Calculated properties

[DFT (r2SCAN)] monoclinic Ca2TeO5 in C2/c, #15: mean Bader basin volume (Ca) = 12.3 Å³, mean Bader basin volume (Te) = 8.6 Å³, mean Bader basin volume (O) = 14.6 Å³
[r²SCAN+U] orthorhombic Y3WO7 (yttrium tungsten oxide) in Cmcm, #63: mean Bader basin volume (Y) = 12.3 Å³, mean Bader basin volume (W) = 10.1 Å³, mean Bader basin volume (O) = 13.8 Å³
[DFT (r2SCAN)] rhombohedral Pd-Au-Zn compound PdAu2Zn2 in R-3m, #166: mean Bader basin volume (Pd) = 16.5 Å³, mean Bader basin volume (Au) = 19.1 Å³, mean Bader basin volume (Zn) = 11.3 Å³
[DFT (r2SCAN)] cubic Ca-In-Sn compound Ca2InSn in Fm-3m, #225: mean Bader basin volume (Ca) = 15.4 Å³, mean Bader basin volume (In) = 38.8 Å³, mean Bader basin volume (Sn) = 43.9 Å³
[DFT (r2SCAN)] tetragonal Ta-V-W compound TaV2W3 in P4/mmm, #123: mean Bader basin volume (Ta) = 14.4 Å³, mean Bader basin volume (V) = 10.3 Å³, mean Bader basin volume (W) = 18.8 Å³
[DFT (r2SCAN)] Co2Pt in Cmcm: mean Bader basin volume (Co) = 10.2 Å³, mean Bader basin volume (Pt) = 16.8 Å³
[DFT (r2SCAN)] cubic Ca-Ir-Sn compound Ca3Ir4Sn4 in I-43m, #217: mean Bader basin volume (Ca) = 15.6 Å³, mean Bader basin volume (Ir) = 26.2 Å³, mean Bader basin volume (Sn) = 26.2 Å³
[DFT (r2SCAN)] orthorhombic Nd-Zn compound NdZn3 in Pnma, #62: mean Bader basin volume (Nd) = 20.7 Å³, mean Bader basin volume (Zn) = 18.8 Å³